PBEsol predicts that CsBa2F5 (space group I4/mmm) has a unit-cell volume of 351.0 Å³ and a number of formula units Z of 2. r²SCAN gives Tl6TeO6 (space group R-3) a volume of the conventional unit cell (hexagonal axes) of 759.7 Å³ and a number of formula units Z of 3. r²SCAN+D3(BJ) gives CaBiAsO6 (space group P312) a volume of the unit cell of 116.4 Å³ and a number of formula units Z of 1. r²SCAN predicts that Ra2AuSb (space group Fm-3m) has a unit-cell volume (16 atoms) of 610.2 Å³ and a volume per atom of 38.14 Å³. r²SCAN gives Mg4Pd5Bi4 (space group R3m) a conventional cell volume (hexagonal axes) of 827.6 Å³, a number of atoms in the cell of 39 and a volume per atom of 21.22 Å³. r²SCAN predicts that PtNi2Ge4 (space group R-3m) has a unit cell volume (hexagonal axes) of 320.4 Å³ and a number of formula units Z of 3. r²SCAN+rVV10 gives Tl2Sb3Te6 (space group R-3m) a volume of the unit cell (hexagonal axes) of 1079 Å³ and a number of atoms in the cell of 33. PBE gives BaAlSi (space group P6_3/mmc) a volume of the conventional unit cell of 166.5 Å³ and a number of atoms in the cell of 6.